Simulation summary

Pm-3m NiAl(110) on Pnma CuSbS2(001) by r2SCAN+rVV10 => shortest interatomic distance across the interface 2.22 Å, interface dipole (ID) 0.13 eV
Cr2AlC(0001) grown on NdSF(001) by r2SCAN+rVV10 => shortest interatomic distance across the interface 2.28 Å, interface dipole (ID) 0.04 eV
Y5Si3(10-10) grown on BaSnO3(100) by r2SCAN+rVV10 => shortest interatomic distance across the interface 2.09 Å, interface dipole (ID) -0.489 eV
WC(10-10) grown on La2O2Te(101), fit 2 by r2SCAN+rVV10 => shortest interatomic distance across the interface 2.77 Å, interface dipole (ID) 2.57 eV
P-62m TaN(10-10) on R-3m Bi2Te3(0001) by r2SCAN+rVV10 => shortest interatomic distance across the interface 2.71 Å
NiAl(110) grown on Cu2GeSe3(010) by r2SCAN+rVV10 => shortest interatomic distance across the interface 2.31 Å, interface dipole (ID) 0.04 eV
Ca(111) grown on LaYO3(100), fit 2 by r2SCAN+rVV10 => shortest interatomic distance across the interface 2.21 Å, interface dipole (ID) 1.39 eV
Cu2ZnSnS4(100) grown on BaO2(001) by r2SCAN+rVV10 => shortest interatomic distance across the interface 2.88 Å
Ag(100) grown on K2PtS2(011) by r2SCAN+rVV10 => shortest interatomic distance across the interface 2.72 Å, interface dipole (ID) 2.10 eV
Cu3NbS4(110) grown on GaAs(110) by r2SCAN+rVV10 => shortest interatomic distance across the interface 2.30 Å
ZrMo2(111) grown on SnSe(100) [Pnma] by r2SCAN+rVV10 => shortest interatomic distance across the interface 2.51 Å, interface dipole (ID) 0.89 eV
In(001) grown on Ag2SiS3(001) by r2SCAN+rVV10 => shortest interatomic distance across the interface 2.82 Å, interface dipole (ID) -0.683 eV